Computed values

We ran r2SCAN on EuPdH$_{3}$ [Pm-3m, No. 221] (remark: metallic, and in good metals electrons carry most of the heat) and found that its Pugh's ratio B/G is 2.36, its longitudinal wave speed c$_{L}$ is 4.33 km/s, its transverse elastic wave velocity v$_{t}$ is 2.25 km/s, its mean sound speed is 2.52 km/s, its characteristic Debye temperature Θ is 339 K and its minimum lattice thermal conductivity κ$_{min}$ is 1.0 W m-1 K-1.
We ran r2SCAN on MgAg$_{3}$Zn$_{8}$ [P3m1, No. 156] (remark: metallic, and in good metals electrons carry most of the heat) and found that its Pugh's ratio B/G is 1.97, its longitudinal wave speed c$_{L}$ is 4.45 km/s, its transverse elastic wave velocity v$_{t}$ is 2.45 km/s, its mean sound speed is 2.73 km/s, its characteristic Debye temperature Θ is 328 K and its minimum lattice thermal conductivity κ$_{min}$ is 0.85 W m-1 K-1.